hybrid DFT (HSE06) predicts that the point defect S_O in quartz-type GeO2 (remark: shallow levels aren't counted) has a minimum stable defect charge q of 0 e. hybrid DFT (HSE06) gives a nearest-neighbor F_O–N_O pair in baddeleyite-type HfO2 (remark: shallow levels aren't counted) a minimum stable defect charge q of -1 e.